| Compound | Symmetry | Theory | N_5d(EF) of Ba in states/(eV·Ba atom) | N_4d(EF) of Pd in states/(eV·Pd atom) | N_3p(EF) of Al in states/(eV·Al atom) |
|---|---|---|---|---|---|
| BaPd5Al2 | Immm | r2SCAN | 0.36 | 0.13 | 0.32 |